Calculated properties

We ran r²SCAN+rVV10 on a Hf5Al3N(10-10)/CaSnF6(01-12) stack and found that its shortest interfacial contact distance is 1.78 Å and its interface dipole is -1.01 eV. We ran r²SCAN+rVV10 on a NbPd3(001)/SnF4(001) stack and found that its shortest interfacial contact distance is 2.02 Å and its interface dipole is -2.22 eV. We ran r²SCAN+rVV10 on a SiO2(110) (I-42d)/BeSe(110) stack and found that its shortest interfacial contact distance is 1.46 Å. We ran r²SCAN+rVV10 on a NbB2(0001)/SnO(001) stack and found that its shortest interfacial contact distance is 2.76 Å and its interface dipole is 0.37 eV. When an Ir2P(100)/WS2(0001) stack is calculated with r²SCAN+rVV10, the shortest interfacial contact distance is 2.25 Å and the interface dipole is 0.93 eV. We ran r²SCAN+rVV10 on a TiSi(110)/AgGaTe2(110) stack and found that its shortest interfacial contact distance is 2.51 Å and its interface dipole is -0.54 eV. When Cmcm ZrSi2(010) on Pna21 MgSiN2(010) is calculated with r²SCAN+rVV10, the shortest interfacial contact distance is 2.11 Å. We ran r²SCAN+rVV10 on P63/mmc PtSb(10-11) on P21/m ZrS3(001) and found that its shortest interfacial contact distance is 2.30 Å and its interface dipole is 0.17 eV. We ran r²SCAN+rVV10 on I-42m Ag2ZnSnS4(001) on P-4m2 Si3Ge(110) [diamond structure (100)] and found that its shortest interfacial contact distance is 2.16 Å and its interface dipole is -0.29 eV. We ran r²SCAN+rVV10 on a Fe(110)/ZnSiN2(010) stack and found that its shortest interfacial contact distance is 2.04 Å and its interface dipole is 0.526 eV. When a PrH2(111)/GaP(111)B stack is calculated with r²SCAN+rVV10, the shortest interfacial contact distance is 3.04 Å and the interface dipole is -2.55 eV. When a WTe2(001)/Sr2NBr(10-14) stack is calculated with r²SCAN+rVV10, the shortest interfacial contact distance is 3.54 Å and the interface dipole is 1.54 eV. We ran r²SCAN+rVV10 on an YPd3(100)/Cu2CdGeSe4(001) stack and found that its shortest interfacial contact distance is 2.51 Å and its interface dipole is -1.07 eV. When Fm-3m Al(100) on I4/mmm Pr2O2Te(103), fit 2 is calculated with r²SCAN+rVV10, the shortest interfacial contact distance is 1.81 Å and the interface dipole is 1.26 eV. When a CoSi2(110)/B6O(01-12) stack is calculated with r²SCAN+rVV10, the shortest interfacial contact distance is 1.85 Å and the interface dipole is 0.309 eV. When a TaN(10-10) (P-6m2)/Lu2O3(110) stack is calculated with r²SCAN+rVV10, the shortest interfacial contact distance is 1.87 Å and the interface dipole is 3.13 eV. We ran r²SCAN+rVV10 on a HfGe2(010)/zinc-blende BN(110) stack and found that its shortest interfacial contact distance is 2.18 Å and its interface dipole is -0.96 eV. We ran r²SCAN+rVV10 on Fm-3m SrF2(110) on Fd-3m C(110), fit 2 and found that its shortest interfacial contact distance is 2.98 Å. When an Ir(100)/WO3(001) stack is calculated with r²SCAN+rVV10, the shortest interfacial contact distance is 2.04 Å and the interface dipole is -0.591 eV. When Fm-3m Ir(100) on Pnma CaTiO3(010) is calculated with r²SCAN+rVV10, the shortest interfacial contact distance is 2.04 Å and the interface dipole is 1.21 eV. We ran r²SCAN+rVV10 on Fm-3m Rh2P(111) on Pnma YF3(101) and found that its shortest interfacial contact distance is 2.32 Å and its interface dipole is 0.439 eV. We ran r²SCAN+rVV10 on a ZnAl2O4(100)/NdSe2(100) stack and found that its shortest interfacial contact distance is 2.25 Å. We ran r²SCAN+rVV10 on Cmc21 Si2N2O(100) on P42/mnm Bi2MgO6(101) and found that its shortest interfacial contact distance is 1.61 Å. We ran r²SCAN+rVV10 on Fm-3m Al(100) on Fm-3m KF(100), fit 2 and found that its shortest interfacial contact distance is 1.81 Å and its interface dipole is 2.29 eV. We ran r²SCAN+rVV10 on P6/mmm LaCu2(10-11) on F-43m GaAs(110) and found that its shortest interfacial contact distance is 2.39 Å and its interface dipole is -1.40 eV. We ran r²SCAN+rVV10 on a NdSe(100)/SiGe(110) stack and found that its shortest interfacial contact distance is 2.81 Å and its interface dipole is -2.70 eV. When Fm-3m LaTe(100) on F-43m GaN(100) is calculated with r²SCAN+rVV10, the shortest interfacial contact distance is 2.20 Å and the interface dipole is -4.75 eV. We ran r²SCAN+rVV10 on an As2Te3(001)/V2MoO8(010) stack and found that its shortest interfacial contact distance is 1.79 Å. We ran r²SCAN+rVV10 on a CuAl(001)/SnO(001) stack and found that its shortest interfacial contact distance is 2.49 Å and its interface dipole is 0.61 eV. When a SiO2(100) (P41212)/KLuS2(10-14) stack is calculated with r²SCAN+rVV10, the shortest interfacial contact distance is 2.06 Å. When an Ac(110)/BAs(110) stack, coincidence cell 3 is calculated with r²SCAN+rVV10, the shortest interfacial contact distance is 2.60 Å and the interface dipole is -2.21 eV. We ran r²SCAN+rVV10 on a CuS2(100)/RbAlF4(001) stack and found that its shortest interfacial contact distance is 3.46 Å and its interface dipole is 0.11 eV.